Q: What does r²SCAN give for Ga2Al2PAs3 (Fmm2) (+1.5% biaxial strain in the (001) plane)?
A: The longest P bond length in the first coordination shell is 2.398 Å and the (001) out-of-plane strain is -1.379 %.